Computed values

tetragonal Sr2Pb2DyCu3O8 [P4/mmm, no. 123] was studied in r2SCAN+U (remark: 4f levels left out), where its energy above hull (E_hull) equals 13 meV/atom, its mass per unit volume equals 7.77 g cm⁻³, its total magnetic moment μ_tot excluding 4f electrons equals 0.00 μB per formula unit and its ΔHf (incl. SOC) equals -1.971 eV per atom.
trigonal NbVCl6 [P-31m, no. 162] was studied in r2SCAN+U+rVV10, where its energy above hull (E_hull) equals 41 meV/atom and its mass per unit volume equals 3.02 g cm⁻³.
Within r2SCAN+rVV10, tetragonal BaAg2S2 [I4_1/amd, no. 141] is found to have an energy above hull (E_hull) of 15 meV/atom, a cohesion energy of 4.00 eV per atom and a mass per unit volume of 5.30 g cm⁻³.
Within r2SCAN+U, monoclinic Li5Mn5O12 [C2/m, no. 12] is found to have an energy above hull (E_hull) of 75 meV/atom and a mass per unit volume of 3.81 g cm⁻³.
Within r2SCAN+rVV10, triclinic PbMo2O5(SeO3)2 [P-1, no. 2] is found to have an energy above hull (E_hull) of 3 meV/atom, a cohesion energy of 4.81 eV per atom, a mass per unit volume of 5.23 g cm⁻³ and a ΔHf (incl. SOC) of -1.542 eV per atom.
Within DFT-r2SCAN, cubic Fr2AgIrF6 [Fm-3m, no. 225] is found to have an energy above hull (E_hull) of 42 meV/atom, a mass per unit volume of 7.86 g cm⁻³ and a ΔHf (incl. SOC) of -2.136 eV per atom.
Within r2SCAN+U, monoclinic SrLa3NiCoO8 [Pm, no. 6] is found to have an energy above hull (E_hull) of 0.0 meV/atom and a mass per unit volume of 6.69 g cm⁻³.
Within DFT-r2SCAN, Sb2O3(TeO3)2 [P21/c] is found to have an energy above hull (E_hull) of 27 meV/atom, a cohesion energy of 3.98 eV per atom, a mass per unit volume of 5.86 g cm⁻³ and a ΔHf (incl. SOC) of -1.254 eV per atom.
Within r2SCAN+U, orthorhombic RbSrVF6 [Imma, no. 74] is found to have an energy above hull (E_hull) of 23 meV/atom and a mass per unit volume of 3.74 g cm⁻³.
Within DFT-r2SCAN, triclinic Mg3Mo2O8(SeO3) [P-1, no. 2] is found to have an energy above hull (E_hull) of 5 meV/atom, a cohesion energy of 5.23 eV per atom and a mass per unit volume of 4.20 g cm⁻³.
Within r2SCAN+rVV10, C18H16O2 [P21/c] is found to have an energy above hull (E_hull) of 176 meV/atom, a cohesion energy of 5.16 eV per atom and a mass per unit volume of 1.41 g cm⁻³.
Within r2SCAN+rVV10, triclinic C16H28N2O16S2 [P-1, no. 2] is found to have an energy above hull (E_hull) of 126 meV/atom, a cohesion energy of 4.57 eV per atom and a mass per unit volume of 1.66 g cm⁻³.
hexagonal AcTeF [P-6m2, no. 187] was studied in r2SCAN+rVV10, where its energy above hull (E_hull) equals 0.0 meV/atom, its cohesion energy equals 5.58 eV per atom, its mass per unit volume equals 7.85 g cm⁻³ and its ΔHf (incl. SOC) equals -3.164 eV per atom.
Within r2SCAN+rVV10, RbMgAuTe2 [Cmme] is found to have an energy above hull (E_hull) of 21 meV/atom, a cohesion energy of 3.14 eV per atom, a mass per unit volume of 5.60 g cm⁻³ and a ΔHf (incl. SOC) of -0.830 eV per atom.
Within r2SCAN+rVV10, trigonal ordered W0.25Mo0.75Se0.5S1.5 [P3m1, no. 156] is found to have an energy above hull (E_hull) of 10 meV/atom, a cohesion energy of 5.09 eV per atom, a mass per unit volume of 6.09 g cm⁻³ and a ΔHf (incl. SOC) of -0.896 eV per atom.
Within r2SCAN+rVV10, monoclinic C6H4ClNO3 [P2_1/c, no. 14] is found to have an energy above hull (E_hull) of 218 meV/atom, a cohesion energy of 5.16 eV per atom and a mass per unit volume of 1.84 g cm⁻³.
monoclinic C14H12Br2HgN2O4 [C2/c, no. 15] was studied in r2SCAN+rVV10, where its energy above hull (E_hull) equals 248 meV/atom, its cohesion energy equals 4.85 eV per atom, its mass per unit volume equals 2.64 g cm⁻³ and its ΔHf (incl. SOC) equals -0.264 eV per atom.
Within r2SCAN+U, LiSrNiF6 [P-31c] is found to have an energy above hull (E_hull) of 27 meV/atom and a mass per unit volume of 3.72 g cm⁻³.
Within r2SCAN+U, orthorhombic U3O7F [Amm2, no. 38] is found to have an energy above hull (E_hull) of 0.0 meV/atom and a mass per unit volume of 8.16 g cm⁻³.
Within r2SCAN+U, Na3LaMn3O3(AsO4)3 [P63/m] is found to have an energy above hull (E_hull) of 0.0 meV/atom and a mass per unit volume of 4.22 g cm⁻³.
Within DFT-r2SCAN, tetragonal KNa4CuO2S [P4/mmm, no. 123] is found to have an energy above hull (E_hull) of 24 meV/atom, a cohesion energy of 3.20 eV per atom and a mass per unit volume of 2.40 g cm⁻³.
tetragonal Cs2WBr2F4 [I4/mmm, no. 139] was studied in r2SCAN+U+rVV10, where its energy above hull (E_hull) equals 0.0 meV/atom and its mass per unit volume equals 5.11 g cm⁻³.
C11H14N2O2 [C2/c] was studied in r2SCAN+rVV10, where its energy above hull (E_hull) equals 208 meV/atom, its cohesion energy equals 4.74 eV per atom and its mass per unit volume equals 1.39 g cm⁻³.
Mg2P2Se6 [C2/m] was studied in r2SCAN+rVV10, where its energy above hull (E_hull) equals 0.0 meV/atom, its cohesion energy equals 3.42 eV per atom and its mass per unit volume equals 4.03 g cm⁻³.
Within DFT-r2SCAN, beta-barium orthotitanate is found to have an energy above hull (E_hull) of 0.0 meV/atom, a cohesion energy of 6.16 eV per atom and a mass per unit volume of 5.16 g cm⁻³. In the lab, Ba2TiO4 (P21/c) shows a density of 5.3 g/cm³ (pycnometric).
monoclinic CsY(NH2)4 [C2/c, no. 15] was studied in DFT-r2SCAN, where its energy above hull (E_hull) equals 0.0 meV/atom, its cohesion energy equals 3.67 eV per atom and its mass per unit volume equals 2.69 g cm⁻³.
Within r2SCAN+rVV10, monoclinic C14H10CdN12S2 [C2/c, no. 15] is found to have an energy above hull (E_hull) of 268 meV/atom, a cohesion energy of 4.96 eV per atom and a mass per unit volume of 1.88 g cm⁻³.
Within DFT-r2SCAN, rhombohedral Ag3Bi3SnS8 [R-3m, no. 166] is found to have an energy above hull (E_hull) of 8 meV/atom, a cohesion energy of 3.17 eV per atom, a mass per unit volume of 6.30 g cm⁻³ and a ΔHf (incl. SOC) of -0.287 eV per atom.
Within DFT-r2SCAN, cubic HfCoAs [F-43m, no. 216] is found to have an energy above hull (E_hull) of 0.0 meV/atom, a cohesion energy of 5.47 eV per atom, a mass per unit volume of 10.81 g cm⁻³ and a ΔHf (incl. SOC) of -0.817 eV per atom.
Within r2SCAN+rVV10, monoclinic C8H8N2Se [P2_1/c, no. 14] is found to have an energy above hull (E_hull) of 157 meV/atom, a cohesion energy of 4.91 eV per atom and a mass per unit volume of 1.83 g cm⁻³.
monoclinic Cs3UBr6 [P2_1/c, no. 14] was studied in r2SCAN+U, where its energy above hull (E_hull) equals 19 meV/atom and its mass per unit volume equals 4.02 g cm⁻³.
TlGa2I3 [I4/mmm] was studied in r2SCAN+rVV10, where its energy above hull (E_hull) equals 137 meV/atom, its cohesion energy equals 2.53 eV per atom, its mass per unit volume equals 5.38 g cm⁻³ and its ΔHf (incl. SOC) equals -0.367 eV per atom.